According to r²SCAN+rVV10, a neutral tellurium monovacancy (VTe) in MgInSbTe (space group I2₁2₁2₁) has a change of the net moment by a vacancy of 0.00 μB.

According to r2SCAN meta-GGA, a neutral O vacancy in Mn5Sc3Ti4O16 (space group P2/m) has a change of the net moment by a vacancy of 0.00 μB.

According to r2SCAN meta-GGA, a neutral nitrogen monovacancy (VN) in Li₁₈Zr₉AsN₁₇ (space group P3m1) has a change of the net moment by a vacancy of 0.00 μB.

According to r2SCAN meta-GGA, a neutral oxygen monovacancy (VO) in CaSiTeO₆ (space group P312) has a change of the net moment by a vacancy of 0.00 μB.

At the r2SCAN meta-GGA level, a neutral oxygen monovacancy (VO) in Li₃BiZn₂O₆ (space group C2/m) shows a change of the net moment by a vacancy of 0.00 μB.

At the r²SCAN+rVV10 level, a neutral bismuth monovacancy (VBi) in Bi₂SeS₂ (space group R-3m) shows a change of the net moment by a vacancy of 1 μB.

At the r²SCAN+U level, a neutral nickel monovacancy (VNi) in Mg₂Ni₂Ta₂O₉ (space group P-3c1) shows a change of the net moment by a vacancy of 0.00 μB.

According to r2SCAN meta-GGA, a neutral gallium monovacancy (VGa) in InGa₂N₃ (space group Cmc2₁) has a change of the net moment by a vacancy of 3 μB.

At the r2SCAN meta-GGA level, a neutral aluminum monovacancy (VAl) in α-Al₂O₃ shows a change of the net moment by a vacancy of 3 μB.

At the r2SCAN meta-GGA level, a neutral nitrogen monovacancy (v_N) in BaVN₂ (space group P4/nmm) shows a change of the net moment by a vacancy of 2.9 μB.

At the r2SCAN meta-GGA level, a neutral oxygen monovacancy (VO) in orthorhombic perovskite LaMnO₃ shows a change of the net moment by a vacancy of 2 μB.

At the r²SCAN+rVV10 level, a neutral aluminum monovacancy (VAl) in In₃AlSb₄ (space group P-43m) shows a change of the net moment by a vacancy of 0.00 μB.